First-principles data

1. SiTe2 in P21/c: r2SCAN+SOC hole-band spin splitting 0.00 meV, α (VB spin splitting) 0.00 eV Å, conduction band spin-splitting energy 0.00 meV, spin-splitting coefficient α for conduction electrons 0.00 eV Å
2. SrFeF5 in C2/c: r2SCAN+U VB1–VB2 splitting in the spin channel of the VBM 0.74 eV
3. IrRh2Co3Ni2 in C2/m: MACE-MPA-0 (machine-learned potential) arithmetic mean of the Voigt and Reuss shear moduli 123.1 GPa, polycrystalline Young's modulus (Hill) 314.3 GPa, Γ-point frequency of the computational cell's topmost phonon branch 251.9 cm⁻¹, energy relative to the composition-weighted average of IrRh2Ni5 and IrRh2Co5 in their I4/mmm forms -1.866 meV atom⁻¹, Poisson's ratio from the Hill-averaged bulk and shear moduli 0.277, longitudinal wave speed c_L in a polycrystal 5.880 km s⁻¹
4. Gd1.75Y0.25Ti2O7 in Fd-3m, random alloy: r²SCAN alloy mixing energy E_mix 0.0 meV atom⁻¹, solid-solution interaction parameter W 0.002 eV per shared site, net spin magnetic moment per atom 0.00 Bohr magnetons per atom, density 6.38 g/cm^3, (V − V_Vegard)/V_Vegard 0.0 %
5. Y2Rh5AgGe2 in #127: r²SCAN calculated band-gap energy 0.00 eV
6. Ba4Bi2S in I4/mmm: r2SCAN and r2SCAN+rVV10 (remark: has imaginary modes) optical dielectric constant 9.22, refractive index n 3.04, birefringence 0.147, sub-gap reflectivity R 0.254, electronic dipole polarizability 54.2 Å³ per formula unit, ω_LO,max 293 cm⁻¹
7. Na3BS3 in #15: r²SCAN vib. free energy (50 K) 45 meV atom⁻¹, vib. free energy (100 K) 41 meV atom⁻¹, vib. free energy (200 K) 24 meV atom⁻¹, vib. free energy (298 K) -3 meV atom⁻¹, vib. free energy (600 K) -124 meV atom⁻¹, vib. free energy (1000 K) -344 meV atom⁻¹
8. rhombohedral MnTiO3(0001) on hexagonal Li3P(0001): r2SCAN+rVV10 work per unit area to separate the interface into two free surfaces 1.92 J m⁻², shortest interfacial contact distance 1.92 Å, interface dipole -0.39 eV
9. quartz (SiO2) in #154, hydrogen at an interstitial site next to a boron dopant on a silicon site: HSE binding energy E_b (B_Si[0] + H_i[+] -> (B_Si–H_i)[+], positive = bound) 0.50 eV, binding energy E_b (B_Si[-] + H_i[+] -> (B_Si–H_i)[0], positive = bound) 2.28 eV
10. PrNiGa2 in #65: r²SCAN 4p orbital population per Ga atom (occupied states) 2.3, centroid of the occupied Ga 4p PDOS (E_F = 0) -2.47 eV
11. Rb2PbCl6 in Fm-3m: r2SCAN+rVV10 constant-volume specific heat capacity at 298 K 0.364 J g⁻¹ K⁻¹
12. FeCo3Si4 in R3: r²SCAN stiffness matrix element C15 -0.2 GPa
13. LiMgInO3 in #44: GGA-PBEsol lowest optical phonon frequency at Γ (imaginary shown as negative) 171.4 cm⁻¹, mean electronic dielectric constant ε_∞ 3.977, orientationally averaged refractive index in the long-wavelength limit 1.994
14. Mg3HgSe4 in #31, mercury on the magnesium site, lattice site 2a (0 0.17 0), growth environment most favourable for its incorporation: r2SCAN+rVV10 with HSE06 band edges defect formation enthalpy with the Fermi energy at midgap 0.11 eV
15. NiSiF6 in #148: HSE optical dielectric constant 2.10, refractive index n 1.45, birefringence 0.007, sub-gap reflectivity R 0.034, electronic dipole polarizability 5.54 Å³ per formula unit
16. Td-WTe2(001) on orthorhombic BiInO3(010): r2SCAN+rVV10 shortest interfacial contact distance 3.14 Å, interface dipole -0.304 eV
17. Mg3Zn2S3Se2 in #160, uniaxial strain ε = -1.5% along [1-100]: GGA-PBEsol ε_s 8.0
18. LaPaO4 (112) surface in #141: r²SCAN surface energy γ 0.75 J m⁻²
19. Cu3TaTe2Se2 in #35, 600 K: r2SCAN+rVV10 median heat-carrier MFP 42 nm, median group speed of heat-conducting phonon modes 1.8 km s⁻¹, τ_median of heat-conducting phonons 23 ps
20. SrPt2Sn4 in Pnma: r²SCAN strontium electric field gradient (V_zz) 3.15 ×10²¹ V/m², electric field gradient asymmetry η at the strontium nucleus 0.43, magnitude of e²qQ/h at the Sr site 23.3 MHz, max. NQR freq. (Sr) 3.82 MHz
21. BaAg2Sn2 in #139: r²SCAN lowest optical phonon frequency at Γ (imaginary shown as negative) 16.64 cm⁻¹
22. TiVN2 in R-3m, double counting: following, bands: r2scan, kelvin: 600: r2SCAN+DMFT at 600 K magnetic-ion contribution to the states at the poorer edge of the DMFT gap (0 if there is no gap or a wide band sets it) 0.00 %
23. HfCoNiSi3 in #160, ε_biax = -1% in the (0001) plane: r²SCAN mean density of states in a window of roughly ±0.2 eV centred on E_F 0.306 states/eV per atom, energy relative to the unstrained structure 2.578 meV atom⁻¹, mean biaxial stress (tension positive) -2.852 GPa
24. AgRhSe2 in C2/m: r²SCAN volume 20.8 Å³/atom